First-principles data

According to HSE06 with spin–orbit coupling, holes in Zn4Se3S in P-43m has a Seebeck coefficient S at T = 600 K and doping concentration 1e+18 cm⁻³ of 608 uV/K, a Seebeck coefficient S at T = 600 K and doping concentration 1e+19 cm⁻³ of 411 uV/K, a Seebeck coefficient S at T = 600 K and doping concentration 1e+20 cm⁻³ of 224 uV/K and a Seebeck coefficient S at T = 600 K and doping concentration 1e+21 cm⁻³ of 93 uV/K. At the DFT (r2SCAN) level, AgTiTeO6 in C2/c shows a maximum phonon frequency of 726 cm^-1, a frequency of the uppermost LO branch as q → 0 of 714 cm^-1, an average phonon frequency of 378 cm^-1, a Debye temperature from the mean phonon frequency of 724 K, a width of the largest phonon bandgap of 32 cm^-1 and a zero-point energy (ZPE) of 70.2 meV/atom. According to DFT (r2SCAN), TaPd9Zn2 in P4/mmm has a DOS at E_F of 0.66 per eV per atom. At the DFT (r2SCAN) level, the (11-20) surface of La3CrWO6S3 in P63/m (ending in half a plane of La over S, from the bulk band edges) shows a surface electron affinity (EA) of 2.11 eV.